| Formula | Symmetry | Case | lab value | Functional | Remark | Result |
|---|---|---|---|---|---|---|
| InBiO₄ | P2/c | - | - | DFT-r2SCAN | - | crystallographic density D_x 8.22 g/cm^3; cohesive energy 3.97 eV atom⁻¹ |
| CrTi₃C₄ | Pm-3m | double counting: fixed, bands: r2scan, kelvin: 600 | - | r2SCAN+DMFT at 600 K with a fixed double counting | - | spectral weight on magnetic ions normalised to the total at the poorer edge of the DMFT energy gap, assigned 0 if there is no gap or a broad band sets it 0.00 % |
| Mg3Ru2ZnSn3 | P-62m | - | - | DFT-r2SCAN | - | d_NN(Mg–Zn) 2.66 angstrom; d_NN(Mg–Ru) 2.71 angstrom; d_NN(Ru–Sn) 2.85 angstrom |
| Ga₂Ir₃W | P4/mmm | - | - | DFT-r2SCAN | - | G-modulus 116 GPa; Young's modulus 305 GPa; Poisson ratio 0.31; crystallographic density D_x 17.6 g/cm^3; modulus of hydrostatic compression 272 GPa; universal anisotropic index 0.54 |
| TaMoIr2 | I-4m2 | - | - | DFT-r2SCAN | - | lowest optical-branch frequency at the BZ center (negative for an imaginary mode) 105.5 cm-1 |
| C7H8O2Te | P-1 | at 1 GPa | - | r2SCAN+D3(BJ) | - | lowest optical-branch frequency at the BZ center (negative for an imaginary mode) 36.49 cm-1 |
| Sn₃Sr₅ | I4/mcm | holes in the valence band | - | HSE06 with spin–orbit coupling | - | absolute Seebeck coefficient S(T = 600 K) at doping level N = 1e+18 cm⁻³ -46 μV/K; absolute Seebeck coefficient S(T = 600 K) at doping level N = 1e+19 cm⁻³ -44 μV/K; absolute Seebeck coefficient S(T = 600 K) at doping level N = 1e+20 cm⁻³ -19 μV/K; absolute Seebeck coefficient S(T = 600 K) at doping level N = 1e+21 cm⁻³ 65 μV/K |
| IrBi₆O₁₂ | R-3 | - | - | DFT-r2SCAN | - | calculated smallest direct band-gap energy E_g,dir 0.71 eV; calculated band gap including spin-orbit coupling 0.50 eV |
| a-Ge–Te–S (34 at.% Ge, 45 at.% Te and 21 at.% S) | - | - | - | r2SCAN with HSE06's shift | a learned potential made the glass | refractive index at 1550 nm 3.766 |
| GaZn₅Au₈ | I-4 | - | - | DFT-r2SCAN | - | 400–700 nm absorption cross section per volume of a sphere in water in the small-particle limit 12 μm²/μm³; 700–1350 nm absorption cross section per volume of a sphere in water in the small-particle limit 1.3 μm²/μm³ |
| Al₄Au₄Ti₃Zr | C2/m | - | - | DFT-r2SCAN | - | DOS within ~0.4 eV of E_F 0.740 states/eV per atom; highest Γ-point phonon frequency of the simulation cell 339.6 cm-1 |
| Ba₂NCl | R-3m | - | - | r2SCAN+rVV10 | - | single-axis rms displacement u_rms (Ba, 298 K) 0.107 angstrom; single-axis rms displacement u_rms (N, 298 K) 0.140 angstrom; single-axis rms displacement u_rms (Cl, 298 K) 0.131 angstrom |
| C₉H₁₂CuN₄O₄ | P-1 | - | - | r2SCAN+rVV10 shifted to the HSE06 gap | - | long-wavelength limit of the optical refractive index n_∞ 1.70; electronic dielectric constant 2.89; refractive index at 589 nm 1.73; long-wavelength birefringence 0.299; 589 nm birefringence 0.335; Abbe value 31 |
| K3MnO3Se | R3c | - | - | DFT-HSE06 | - | calculated smallest direct band-gap energy E_g,dir 2.97 eV |
| Zn₃STe₂ | P3m1 | -0.5% uniaxial strain along [1-100] | - | Stillinger-Weber (force field) | - | mean atomic volume 25.5 Å³ per atom |
| ZrScPSe | R3m | - | - | DFT-HSE06 | doubtful: it includes the strain energy of another functional's geometry | ΔE_f -1.64 eV atom⁻¹ |
| Sn₄PdCo | R-3m | - | - | DFT-r2SCAN | - | 400–700 nm absorption cross section per volume of a sphere in water in the small-particle limit 12 μm²/μm³; 700–1350 nm absorption cross section per volume of a sphere in water in the small-particle limit 5.1 μm²/μm³ |
| W₄Ta₅ | I4/mmm | - | - | DFT-r2SCAN | - | mean atoms-in-molecules (AIM) charge on Ta 0.48 e; mean atoms-in-molecules (AIM) charge on W -0.60 e |
| Co₄Fe | I4/m | - | Fe0.2Co0.8 (alloy): saturation moment per atom 1.95 μB | DFT-r2SCAN | - | maximum local magnetic moment 2.99 μB; spontaneous magnetization 2.20 T; magnitude of the spin polarization at the Fermi level 64 %; E(lowest non-FM order) − E(FM) 318 meV per magnetic atom |
| Zn₂Ag₃Mg₂ | C2/m | - | - | DFT-r2SCAN | - | hyperbolic window width 0.00 eV; avg. Im ε_inter for λ from 800 to 2500 nm 33 |
| ZnCaSi₂N₄ | I-4 | at 600 K | - | DFT-r2SCAN | - | lattice thermal conductivity κ_L in the a direction 4.6 W m⁻¹ K⁻¹; b-axis lattice thermal conductivity 4.6 W m⁻¹ K⁻¹; κ_lat (c axis) 3.9 W m⁻¹ K⁻¹ |
| C19H14BrNO5 | P21 | - | - | r2SCAN+rVV10 | - | Br NQCC (absolute value) 559 MHz; maximum bromine nuclear quadrupole resonance (NQR) frequency 280 MHz |
| Dy2Al | Pnma | - | - | DFT-r2SCAN | - | real part ε_1 of the complex permittivity for 633 nm light 0.08; imaginary permittivity ε″ at 633 nm 19 |
| BaLi₃NaB₆O₁₂ | R-3 | - | - | DFT-r2SCAN | - | ΔE_f -2.66 eV atom⁻¹ |
| C₈H₁₀N₂O₇S | P-1 | - | - | r2SCAN+rVV10 | - | zz component of the S electric-field-gradient tensor in its principal axis system -2.29 ×10²¹ V/m²; asymmetry parameter η of the S EFG tensor 0.48; S NQCC (absolute value) 3.84 MHz; maximum sulfur nuclear quadrupole resonance (NQR) frequency 1.99 MHz |
| TiNb2CN2 | I4/mmm | - | - | DFT-r2SCAN | - | lattice parameter a 3.095 angstrom; c 13.32 angstrom; crystallographic density D_x 7.123 g/cm^3; mean nearest-neighbour distance 2.127 angstrom |
| NbNi9Sn2 | P4/mmm | - | - | DFT-r2SCAN | - | CIE L* 82; a* value 3; b* coordinate in CIELAB colour space 3; chroma C* 5 |
| Lu₄Ca₃O₉ | R3 | - | - | DFT-r2SCAN | - | electron Fröhlich parameter α_e 2.01; electron polaron binding energy E_p 132 meV; conduction-band polaron mass 0.64 m0; hole Fröhlich parameter α_h 4.77; binding energy of the hole polaron 328 meV; average LO phonon energy 64 meV |
| GaRh₆Fe | C2/m | - | - | DFT-r2SCAN | metallic, and in good metals electrons carry most of the heat | Pugh's ratio B/G 2.28; longitudinal elastic wave velocity (v_l) 5.82 km s⁻¹; transverse speed of sound 3.06 km s⁻¹; v_m 3.43 km s⁻¹; θ_Debye 427 K; theoretical minimum κ_L 1.2 W m⁻¹ K⁻¹ |
| 2H-GaAgO₂ | - | - | - | r2SCAN with spin–orbit coupling | The undoped crystal's own electrons and holes change the coefficient by 10 μV/K or more up to 10¹⁸ per cm³ at 900 K, and the second set's often at heavier doping and lower temperature too. Those values hang on the gap, and on giving electrons and holes the same relaxation time. r2SCAN usually makes a gap too narrow. HSE06 gives these bands a gap of 2.05 eV | intrinsic a-axis conductivity per unit relaxation time (σ_a/τ) at T = 900 K 0.014 ×10¹⁸ per Ω m s; intrinsic c-axis conductivity per unit relaxation time (σ_c/τ) at T = 900 K 0.024 ×10¹⁸ per Ω m s |
| SnTi₄Te₈ | R-3m | Se(Te) (4-fold site), 1 in 16 | - | vdW-DF3-opt2 | doubtful: it includes the strain energy of another functional's geometry | substitutional energy -0.75 eV |
| KTl | Cmce | neutral O interstitial, 24-atom cell, Tl-rich | - | DFT (LDA) | doubtful: it includes the strain energy of another functional's geometry | defect formation enthalpy ΔH_f -3.06 eV |